Computed values

DFT (PBEsol) run on Ga4PN3 (P-43m, #215) finished: unit cell volume = 106.6 Å³, number of formula units Z = 1